Simulation summary

Sr4Bi3 intermetallic [I-43d] | r²SCAN | electron–phonon coupling constant λ 0.46 | percentage of the electron-phonon coupling constant λ from the three lowest branches 23 % | T_c 0.31 K | superconducting Tc from anisotropic theory 0.31 K | superconducting transition temperature from the McMillan formula 0.36 K | Tc (Allen-Dynes) 0.37 K
Mg4Ir7As6 [Im-3m] | r²SCAN | electron–phonon coupling constant λ 0.63 | percentage of the electron-phonon coupling constant λ from the three lowest branches 16 % | T_c 2.5 K | superconducting Tc from anisotropic theory 2.4 K | superconducting transition temperature from the McMillan formula 2.8 K | Tc (Allen-Dynes) 2.8 K
NiPdGe (nickel palladium germanide) [P4/nmm] | r²SCAN | electron–phonon coupling constant λ 0.12 | percentage of the electron-phonon coupling constant λ from the three lowest branches 51 % | T_c 0.00 K | superconducting Tc from anisotropic theory 0.00 K | phonon-enhanced Sommerfeld coefficient 1.3 mJ/(K² mol of formula units) | electronic density of states N(E_F) for both spin directions 0.16 per eV per atom
CaPd5Si2 (calcium palladium silicide) [Immm] | r²SCAN | electron–phonon coupling constant λ 0.33 | percentage of the electron-phonon coupling constant λ from the three lowest branches 37 % | T_c 0.00 K | superconducting Tc from anisotropic theory 0.00 K | phonon-enhanced Sommerfeld coefficient 9.0 mJ/(K² mol of formula units) | electronic density of states N(E_F) for both spin directions 0.36 per eV per atom